C₁₇H₁₂I₂N₂O₂ (#5) was studied in r2SCAN+rVV10, where its occupation n_2p per N atom equals 3.2, its VBM-referenced center of mass of the occupied N 2p partial DOS equals -5.83 eV, its occupation n_5p per I atom equals 4.9 and its VBM-referenced center of mass of the occupied I 5p partial DOS equals -2.06 eV.

CaPb₃S₄ (#65) was studied in r2SCAN+rVV10, where its occupation n_6s per Pb atom equals 1.9, its VBM-referenced center of mass of the occupied Pb 6s partial DOS equals -7.48 eV, its occupation n_6p per Pb atom equals 1.5, its occupation n_3p per S atom equals 4.9 and its VBM-referenced center of mass of the occupied S 3p partial DOS equals -2.84 eV.

Within r2SCAN, SnGe₂O₆ (#15) is found to have an occupation n_4p per Ge atom of 1.0, a VBM-referenced center of mass of the occupied Ge 4p partial DOS of -3.92 eV, an occupation n_2p per O atom of 5.0 and a VBM-referenced center of mass of the occupied O 2p partial DOS of -2.18 eV.

ICl (#14) was studied in r2SCAN+rVV10, where its occupation n_5p per I atom equals 4.7, its VBM-referenced center of mass of the occupied I 5p partial DOS equals -2.20 eV, its occupation n_3p per Cl atom equals 5.3 and its VBM-referenced center of mass of the occupied Cl 3p partial DOS equals -2.53 eV.

K₃Ac₃PaS₈ (#166) was studied in r2SCAN+rVV10, where its occupation n_3p per K atom equals 6.0, its VBM-referenced center of mass of the occupied K 3p partial DOS equals -14.66 eV, its occupation n_6d per Ac atom equals 1.7, its occupation n_5f per Ac atom equals 0.4, its VBM-referenced center of mass of the occupied Ac 5f partial DOS equals -3.04 eV and its occupation n_6d per Pa atom equals 2.4.

SrZrTeO6 (P-31c) was studied in r2SCAN, where its occupation n_4d per Zr atom equals 1.7, its VBM-referenced center of mass of the occupied Zr 4d partial DOS equals -2.65 eV, its occupation n_5s per Te atom equals 0.7, its VBM-referenced center of mass of the occupied Te 5s partial DOS equals -8.54 eV, its occupation n_5p per Te atom equals 1.2 and its VBM-referenced center of mass of the occupied Te 5p partial DOS equals -4.76 eV.

EuLuSi₄N₇ (#186) was studied in r2SCAN, where its occupation n_5d per Eu atom equals 0.9, its VBM-referenced center of mass of the occupied Eu 5d partial DOS equals -4.83 eV, its occupation n_4f per Eu atom equals 7.0, its VBM-referenced center of mass of the occupied Eu 4f partial DOS equals -0.16 eV, its occupation n_5d per Lu atom equals 1.3 and its VBM-referenced center of mass of the occupied Lu 5d partial DOS equals -5.74 eV.

Within r2SCAN, Pd2Te2Se (P21/m) is found to have an occupation n_4p per Se atom of 4.4 and a centre of gravity of the occupied Se 4p states with respect to the Fermi energy of -3.53 eV.

Within r2SCAN+U, Cu3WO6 (Pa-3) is found to have an occupation n_3d per Cu atom of 9.2, a VBM-referenced center of mass of the occupied Cu 3d partial DOS of -3.20 eV, an occupation n_5d per W atom of 3.0, a VBM-referenced center of mass of the occupied W 5d partial DOS of -4.45 eV, an occupation n_2p per O atom of 5.0 and a VBM-referenced center of mass of the occupied O 2p partial DOS of -3.06 eV.

MgInGa₁₄ (#38) was studied in r2SCAN, where its occupation n_5s per In atom equals 1.1, its centre of gravity of the occupied In 5s states with respect to the Fermi energy equals -4.90 eV, its occupation n_5p per In atom equals 1.8, its centre of gravity of the occupied In 5p states with respect to the Fermi energy equals -4.10 eV, its occupation n_4s per Ga atom equals 1.2 and its centre of gravity of the occupied Ga 4s states with respect to the Fermi energy equals -5.50 eV.

CaPt2Zn (R-3m) was studied in r2SCAN, where its occupation n_5d per Pt atom equals 9.3, its centre of gravity of the occupied Pt 5d states with respect to the Fermi energy equals -3.21 eV, its occupation n_3d per Zn atom equals 10 and its centre of gravity of the occupied Zn 3d states with respect to the Fermi energy equals -7.37 eV.

Within r2SCAN, Ti₃Rh₁₂Sn (#123) is found to have an occupation n_5p per Sn atom of 2.5 and a centre of gravity of the occupied Sn 5p states with respect to the Fermi energy of -4.40 eV.

Within r2SCAN, Ba₂CuAu₆Ge (#166) is found to have an occupation n_4s per Ge atom of 1.6, a centre of gravity of the occupied Ge 4s states with respect to the Fermi energy of -9.53 eV, an occupation n_4p per Ge atom of 3.4 and a centre of gravity of the occupied Ge 4p states with respect to the Fermi energy of -4.02 eV.

La4SnP2 (Cmcm) was studied in r2SCAN+rVV10, where its occupation n_5d per La atom equals 2.0, its occupation n_4f per La atom equals 0.1, its centre of gravity of the occupied La 4f states with respect to the Fermi energy equals -1.82 eV, its occupation n_5s per Sn atom equals 1.4, its centre of gravity of the occupied Sn 5s states with respect to the Fermi energy equals -6.76 eV and its occupation n_5p per Sn atom equals 3.1.

Within r2SCAN, Sc₄AsTe₃ (#139) is found to have an occupation n_5s per Te atom of 1.7, a centre of gravity of the occupied Te 5s states with respect to the Fermi energy of -12.87 eV, an occupation n_5p per Te atom of 4.7 and a centre of gravity of the occupied Te 5p states with respect to the Fermi energy of -4.52 eV.

Rh₂CuSn₂ (#51) was studied in r2SCAN, where its occupation n_5p per Sn atom equals 2.6 and its centre of gravity of the occupied Sn 5p states with respect to the Fermi energy equals -3.83 eV.